First-principles data

[r2SCAN+rVV10] orthorhombic BaEuMgBi2 (Cmc21, No. 36): net magnetization = 1.40 μB/atom
[r2SCAN+U] monoclinic PbBiFeTiO6 (Pc, No. 7): net magnetization = 0.00 μB/atom
[r2SCAN] KSn4Se8 (R-3m): net magnetization = 0.00 μB/atom
[r2SCAN] orthorhombic Y3CuGa2 (Pnma, No. 62): net magnetization = 0.14 μB/atom